{"formula": "Cr₂Ge₄SeTe₅", "sg": "C2/m", "xc": "r2SCAN", "remark": "another spin order may be lower", "magnetic moment [μB/formula unit]": 8.03}